* TaIrRhCo (space group P-1): HSE volume 14 Å³ per atom
* Sn$_2$Co$_3$Y (space group P6/mmm, No. 191): r²SCAN reflectance (450 nm) 46 %, reflectance (550 nm) 48 %, reflectance (633 nm) 49 %, reflectance (650 nm) 50 %
* Ti3AlC2 (space group P63/mmc), electrons: r²SCAN+SOC (remark: The undoped crystal's own electrons and holes change the coefficient by 10 μV/K or more up to 10²¹ per cm³ at 300 K, up to 10²¹ at 600 K and up to 10²¹ at 900 K, and the second set's often at heavier doping and lower temperature too. Those values, of which some even have their sign reversed, hang on the overlap, and on giving electrons and holes the same relaxation time. r2SCAN can close a real gap. HSE06 gives these bands no gap) Seebeck coefficient at 300 K (doping 1e+18 per cm³) 12 μV/K, Seebeck coefficient at 300 K (doping 1e+19 per cm³) 12 μV/K, Seebeck coefficient at 300 K (doping 1e+20 per cm³) 12 μV/K
* Na2ZnSiSe4 (space group I-4): PET-OMAD-S (machine-learned potential) volume 25 Å³ per atom
* Mo(110) deposited on Ag$_2$ZnSnS$_4$(103): r²SCAN+rVV10 with HSE06 band edges (remark: this method failed a lab check: a barrier's change between two metals on one substrate) electron barrier 0.938 eV, hole barrier 0.387 eV
* Ca3Ga (space group P21/m): r²SCAN elastic constant (C11) 34.6 GPa, elastic constant (C12) 15.0 GPa, elastic constant (C13) 18.0 GPa, elastic constant (C22) 37.3 GPa, elastic constant (C23) 15.0 GPa, elastic constant (C33) 39.2 GPa
* C8H8N6O3 (space group P-1): HSE theoretical least direct gap 3.58 eV, theoretical band gap with spin-orbit coupling 3.47 eV
* D011 Al$_3$Ni: r²SCAN plasma energy (a) 4.7 eV, plasma energy (b) 5.4 eV, plasma energy (c) 4.8 eV